## sodium bismuth sulfide [R-3m, No. 166]
r²SCAN results
electron effective mass in the ab plane: 0.20 m₀
electron m* (∥ c): 3.4 m₀

## AuNpRbTe3 [Cmcm, No. 63]
r2SCAN+rVV10 results
electron effective mass me* along the a direction: 2.5 m₀
electron m* (∥ c): 5.7 m₀
effective electron mass in the b direction: 9.2 m₀

## AuF6Pd2 [C2/m, No. 12]
r2SCAN+rVV10 results
effective electron mass in the b direction: 3.2 m₀
electron m* at 36° relative to the a–b plane normal: 23 m₀

## AgIn5Te4Se4 [P-42m]
r2SCAN+rVV10 results
electron effective mass in the ab plane: 0.12 m₀
electron m* (∥ c): 0.14 m₀

## C10H6CdN10O6 [C2/c, No. 15]
r2SCAN+rVV10 results
electron m* (∥ c): 29 m₀

## Cl2CsH4N [I41/amd, No. 141]
r²SCAN results
electron effective mass in the ab plane: 0.46 m₀
electron m* (∥ c): 0.44 m₀

## Cl4I2PtRb2 [I4/mmm, No. 139]
r2SCAN+rVV10 results
electron effective mass in the ab plane: 0.83 m₀
electron m* (∥ c): 0.16 m₀

## BaP2 [C2/m, No. 12]
r2SCAN+rVV10 results
electron effective mass at 12° from the c axis: 0.33 m₀
effective electron mass in the b direction: 0.80 m₀
effective electron mass at 12° to the a* axis: 1.8 m₀

## C19H11NO2RuS [P-1, No. 2]
r2SCAN+rVV10 results
effective electron mass at 27° to the a* axis: 4.7 m₀
electron effective mass along an axis tilted 9 degrees from [1−11]: 5.3 m₀
electron effective mass along an axis tilted 16 degrees from [011]: 10 m₀

## MgAs2 [P21/c]
r2SCAN+rVV10 results
electron effective mass at 4° from the c axis: 0.18 m₀
effective electron mass at 4° to the a* axis: 0.32 m₀
effective electron mass in the b direction: 0.37 m₀

## SrBi2Se4 [Cmcm]
r2SCAN+rVV10 results
electron effective mass me* along the a direction: 0.12 m₀
effective electron mass in the b direction: 0.24 m₀
electron m* (∥ c): 0.61 m₀

## Pr2SiO4Te [Pbcm]
r²SCAN results
electron m* (∥ c): 0.61 m₀
effective electron mass in the b direction: 0.76 m₀
electron effective mass me* along the a direction: 4.9 m₀